Calculated properties

When CrCsF₄ [P-62m] is calculated with r²SCAN+U, the K/μ is 1.68, the longitudinal sound velocity is 3.94 km s⁻¹, the transverse speed of sound is 2.27 km s⁻¹, the Debye sound velocity vD is 2.53 km s⁻¹, the θ_Debye is 291 K and the κL,min is 0.71 W m-1 K-1.